DFT results

Sn₂Ba (space group P6₃/mmc) by MACE-MPA-0 (machine-learned potential) → unit-cell volume 215.8 Å³, number of atoms in the cell 6
NbTiVS₆ (space group R3) by rev-vdW-DF2 → volume of the unit cell (hexagonal axes, 27 atoms) 491.8 Å³
W2AlC (space group P63/mmc) by HSE → volume of the conventional unit cell (8 atoms) 104.9 Å³
CrTi₂N₃ (space group Immm) by GGA-PBEsol → volume of the conventional unit cell (Z = 2) 108.5 Å³
MoWTaTi (space group Pmmm) by r²SCAN → cell volume 65.17 Å³, number of atoms in the cell 4
WMnBaO₆ (space group P312) by CHGNet 0.3.0 (machine-learned potential) → cell volume V 136.1 Å³, number of formula units Z 1
NaKSe₅ (space group Cm) by r²SCAN+rVV10 → unit-cell volume (Z = 2) 373.2 Å³
CuBaSb (space group P6₃/mmc) by r²SCAN → unit-cell volume 175.3 Å³, number of atoms in the cell 6
Zn₂Cd₆SSe₇ (space group P3m1) by MACE-MPA-0 (machine-learned potential) → volume of the conventional unit cell 448.7 Å³, number of atoms in the cell 16
BaAuAgSn2 (space group F222) by optPBE-vdW → cell volume V (20 atoms) 557.0 Å³
NbPdRbS₃ (space group Cmcm) by r²SCAN → unit cell volume (Z = 4) 525.1 Å³
SrCaRe2O6 (space group P21/m) by r²SCAN → unit cell volume 242.4 Å³, number of formula units Z 2
Cd₄Rb₄O₂Se₃S (space group P1) by r²SCAN → unit cell volume (14 atoms) 376.6 Å³
Ru₂RhTa (space group P4/mmm) by r²SCAN → volume of the conventional unit cell 57.90 Å³, number of atoms in the cell 4, volume per atom 14.47 Å³
MnB2 (space group P6/mmm) by GGA-PBEsol → volume of the unit cell 22.43 Å³, number of atoms in the cell 3
VMnLiO₄ (space group Cmcm) by r²SCAN → volume of the unit cell 311.6 Å³, number of formula units Z 4
HgBeS₂ (space group I4̄2d) by r²SCAN → unit-cell volume 308.5 Å³, number of formula units Z 4
Sc₄Ba₃O₉ (space group R3̄m) by r²SCAN → conventional cell volume (hexagonal axes, 48 atoms) 690.7 Å³
TaVPd (space group P4mm) by PET-OMat-S (machine-learned potential) → unit cell volume (6 atoms) 94.07 Å³
Be2As2O7 (space group Pm) by r²SCAN+rVV10 → conventional cell volume 126.5 Å³, number of formula units Z 1
GaSnNi₄Ti₂ (space group P4/mmm) by HSE → cell volume V 107.3 Å³, number of atoms in the cell 8
Zr₃S₃SeTe₂ (space group Cm) by optPBE-vdW → volume of the unit cell (Z = 2) 493.7 Å³
HfSc₂S₄ (space group Cmmm) by WC → volume of the unit cell (14 atoms) 266.1 Å³, volume per atom 19.01 Å³
aluminium phosphate (AlPO₄) (space group P2/c) by GGA-PBEsol → cell volume V (12 atoms) 95.49 Å³, volume per atom 7.958 Å³
AuScPb2 (space group Fm-3m) by PET-MAD-S 1.6 (machine-learned potential) → unit cell volume 388.0 Å³, number of atoms in the cell 16
LuRbO₂ (space group R3̄m) by HSE → volume of the conventional unit cell (hexagonal axes) 196.6 Å³, number of formula units Z 3, volume per atom 16.38 Å³
CuLaSb₂ (space group I4/mmm) by r²SCAN → unit cell volume 402.6 Å³, number of atoms in the cell 16
LiPd2Si (space group Fm-3m) by r²SCAN → unit-cell volume (Z = 4) 206.1 Å³
AlIn₃P₄ (space group R3m) by PET-OMat-S (machine-learned potential) → unit cell volume (hexagonal axes) 598.5 Å³, number of atoms in the cell 24
Ga₃In₂BSb₆ (space group Pmm2) by r²SCAN+SOC → unit cell volume 346.6 Å³, number of formula units Z 1
Sn₂Ag₃Au₄ (space group C2/m) by GGA-PBEsol → unit cell volume 327.6 Å³, number of formula units Z 2
NaSe₂F₂ (space group C2/m) by LDA → unit cell volume (10 atoms) 170.4 Å³